DFT results

| crystal | space group | case | functional | remark | result |
|---|---|---|---|---|---|
| silver orthoborate (Ag₃BO₃) | R3̄c, No. 167 | beryllium dopant on a boron site (Be(B)), in equilibrium with the phases into which the crystal would decompose | r²SCAN with HSE06 band edges | further charges may be stable | ΔEf(q = 0) with the Fermi energy at the VBM 1.37 eV; ΔEf(q = -1) with the Fermi energy at the VBM 2.23 eV |
| Na₃DyCl₆ | P2₁/c, No. 14 | magnesium dopant on a dysprosium site (Mg(Dy)), in the growth that favours it most | r²SCAN+rVV10 with HSE06 band edges | - | ΔEf(q = +1) with the Fermi energy at the VBM 1.08 eV; ΔEf(q = 0) with the Fermi energy at the VBM 1.24 eV; ΔEf(q = -1) with the Fermi energy at the VBM 3.20 eV |
| alphaII-vanadyl phosphate | - | sulfur dopant on an oxygen site (S(O)), site 2c at 0.25 0.25 0.75, in the growth that favours it most | r²SCAN+rVV10 with HSE06 band edges | - | ΔEf(q = +4) with the Fermi energy at the VBM -2.47 eV; ΔEf(q = +2) with the Fermi energy at the VBM 0.42 eV; ΔEf(q = +1) with the Fermi energy at the VBM 1.43 eV; ΔEf(q = 0) with the Fermi energy at the VBM 2.44 eV |
| Li8PbO6 | R-3 | Cl on O's site, in the growth that favours it most | r²SCAN with HSE06 band edges | further charges may be stable | ΔEf(q = +1) with the Fermi energy at the VBM -0.39 eV; ΔEf(q = -1) with the Fermi energy at the VBM 6.57 eV |
| fergusonite yttrium tantalate | C2/c, No. 15 | tantalum self-interstitial (Taᵢ), in the growth that favours it most | r²SCAN with HSE06 band edges | further charges may be stable | ΔEf(q = -1) with the Fermi energy at the VBM 9.72 eV |
| ZnRh₂Se₄ | Fd3̄m, No. 227 | nitrogen dopant on a selenium site (N(Se)), in the growth that favours it most | r²SCAN with HSE06 band edges | - | ΔEf(q = +1) with the Fermi energy at the VBM 3.18 eV; ΔEf(q = 0) with the Fermi energy at the VBM 3.75 eV; ΔEf(q = -1) with the Fermi energy at the VBM 4.35 eV |
| GeSiS₃ | P2₁/c, No. 14 | vanadium dopant on a germanium site, in the growth that favours it most | r²SCAN+rVV10 with HSE06 band edges | further charges may be stable | ΔEf(q = +3) with the Fermi energy at the VBM 1.15 eV; ΔEf(q = +2) with the Fermi energy at the VBM 0.42 eV; ΔEf(q = +1) with the Fermi energy at the VBM 0.39 eV; ΔEf(q = 0) with the Fermi energy at the VBM 1.19 eV; ΔEf(q = -1) with the Fermi energy at the VBM 3.69 eV; ΔEf(q = -2) with the Fermi energy at the VBM 5.85 eV |
| GaAl2Sb3 | Cc | Sb on Al's site, site 4a at 0.0 0.42 1.0, in the growth that favours it most | r²SCAN+rVV10 with HSE06 band edges | - | ΔEf(q = +2) with the Fermi energy at the VBM 0.45 eV; ΔEf(q = +1) with the Fermi energy at the VBM 0.92 eV; ΔEf(q = 0) with the Fermi energy at the VBM 1.75 eV; ΔEf(q = -1) with the Fermi energy at the VBM 3.18 eV; ΔEf(q = -2) with the Fermi energy at the VBM 4.64 eV; ΔEf(q = -3) with the Fermi energy at the VBM 6.45 eV |
| ZnInAlO₄ | Cmcm, No. 63 | lithium dopant on a zinc site (Li(Zn)), in the growth that favours it most | r²SCAN with HSE06 band edges | further charges may be stable | ΔEf(q = 0) with the Fermi energy at the VBM 1.11 eV; ΔEf(q = -1) with the Fermi energy at the VBM 2.42 eV |
| SrYF5 | C2/c | F vacancy, site 8f at 0.24 0.46 0.6, in the growth that favours it most | r²SCAN with HSE06 band edges | further charges may be stable | ΔEf(q = +1) with the Fermi energy at the VBM -6.52 eV; ΔEf(q = 0) with the Fermi energy at the VBM 0.88 eV; ΔEf(q = -1) with the Fermi energy at the VBM 9.16 eV |
| PZT 50/50 (Pb₂ZrTiO₆) | I4mm, No. 107 | vacant titanium site (Va(Ti)), in the growth that favours it most | r²SCAN with HSE06 band edges | - | ΔEf(q = 0) with the Fermi energy at the VBM 5.76 eV; ΔEf(q = -4) with the Fermi energy at the VBM 7.98 eV |
| NaZnP | P4/nmm, No. 129 | lithium dopant on a zinc site (Li(Zn)), in the growth that favours it most | r²SCAN with HSE06 band edges | - | ΔEf(q = 0) with the Fermi energy at the VBM 0.23 eV; ΔEf(q = -1) with the Fermi energy at the VBM 0.26 eV |
| Bi₄Cu₄S₉ | Pnma, No. 62 | phosphorus dopant on a sulfur site (P(S)), site 4c at 0.19 0.25 0.25, in the growth that favours it most | r²SCAN with HSE06 band edges | further charges may be stable | ΔEf(q = -1) with the Fermi energy at the VBM 1.72 eV |
| AgCd₂GaSe₄ | I4̄2m, No. 121 | cobalt dopant on a gallium site (Co(Ga)), in the growth that favours it most | r²SCAN+rVV10 with HSE06 band edges | - | ΔEf(q = +2) with the Fermi energy at the VBM 1.21 eV; ΔEf(q = 0) with the Fermi energy at the VBM 0.90 eV; ΔEf(q = -1) with the Fermi energy at the VBM 1.49 eV |
| zinc thiogallate (ZnGa₂S₄) | P4̄2m, No. 111 | sulfur antisite on the gallium site (S(Ga)), in the growth that favours it most | r²SCAN with HSE06 band edges | - | ΔEf(q = +3) with the Fermi energy at the VBM 0.82 eV; ΔEf(q = +2) with the Fermi energy at the VBM 1.12 eV; ΔEf(q = +1) with the Fermi energy at the VBM 1.70 eV; ΔEf(q = 0) with the Fermi energy at the VBM 2.63 eV; ΔEf(q = -1) with the Fermi energy at the VBM 4.15 eV; ΔEf(q = -2) with the Fermi energy at the VBM 6.90 eV |
| Cu₆As₄S₉ | P1, No. 1 | copper self-interstitial (Cuᵢ), in the growth that favours it most | r²SCAN with HSE06 band edges | - | ΔEf(q = +1) with the Fermi energy at the VBM 1.04 eV; ΔEf(q = -1) with the Fermi energy at the VBM 2.07 eV |
| rhombohedral alite (tricalcium silicate) | - | carbon dopant on an oxygen site (C(O)), site 9b at 0.12 0.88 0.46, in the growth that favours it most | r²SCAN with HSE06 band edges | The perfect crystal gains by a distortion that a defect or a carrier set off in another calculation, so it is probably unstable at 0 K, and these numbers are for the undistorted form | ΔEf(q = +1) with the Fermi energy at the VBM 1.51 eV; ΔEf(q = -1) with the Fermi energy at the VBM 6.65 eV; ΔEf(q = -2) with the Fermi energy at the VBM 10.41 eV |
| NaLiB₂N₂H₁₀ | P1̄, No. 2 | vacant hydrogen site (Va(H)), site 2i at 0.47 0.59 0.62, in equilibrium with the phases into which the crystal would decompose | r²SCAN with HSE06 band edges | further charges may be stable | ΔEf(q = +1) with the Fermi energy at the VBM -1.78 eV; ΔEf(q = 0) with the Fermi energy at the VBM 1.71 eV; ΔEf(q = -1) with the Fermi energy at the VBM 6.74 eV |
| Sc₂SeS₂ | Immm, No. 71 | fluorine dopant on a selenium site (F(Se)), in the growth that favours it most | r²SCAN with HSE06 band edges | - | ΔEf(q = +1) with the Fermi energy at the VBM -0.38 eV; ΔEf(q = 0) with the Fermi energy at the VBM 1.72 eV |
| 2H-WS2 | P63/mmc | Ga on W's site, in the growth that favours it most | r²SCAN+rVV10 with HSE06 band edges | further charges may be stable | ΔEf(q = +1) with the Fermi energy at the VBM 4.24 eV; ΔEf(q = 0) with the Fermi energy at the VBM 3.92 eV; ΔEf(q = -1) with the Fermi energy at the VBM 4.42 eV |
| SrCa3Hf4O12 | Pm | N on O's site, site 2c at 0.69 0.31 0.66, in the growth that favours it most | r²SCAN with HSE06 band edges | further charges may be stable | ΔEf(q = +3) with the Fermi energy at the VBM -2.68 eV; ΔEf(q = 0) with the Fermi energy at the VBM 2.12 eV; ΔEf(q = -1) with the Fermi energy at the VBM 4.38 eV |
| Ba4TiSb4 | P42/nmc | Sb vacancy, in the growth that favours it most | r²SCAN+rVV10 with HSE06 band edges | - | ΔEf(q = +2) with the Fermi energy at the VBM 1.58 eV; ΔEf(q = +1) with the Fermi energy at the VBM 2.09 eV; ΔEf(q = 0) with the Fermi energy at the VBM 3.06 eV; ΔEf(q = -1) with the Fermi energy at the VBM 4.50 eV |
| γ-magnesium orthogermanate | - | germanium self-interstitial (Geᵢ), in the growth that favours it most | r²SCAN with HSE06 band edges | further charges may be stable | ΔEf(q = +4) with the Fermi energy at the VBM -4.45 eV; ΔEf(q = +1) with the Fermi energy at the VBM 3.10 eV; ΔEf(q = 0) with the Fermi energy at the VBM 6.81 eV |
| yttrium carbodiimide (Y₂(CN₂)₃) | C2/m, No. 12 | yttrium self-interstitial (Yᵢ), in equilibrium with the phases into which the crystal would decompose | r²SCAN with HSE06 band edges | - | ΔEf(q = +3) with the Fermi energy at the VBM -1.61 eV; ΔEf(q = +2) with the Fermi energy at the VBM 0.06 eV; ΔEf(q = +1) with the Fermi energy at the VBM 2.88 eV |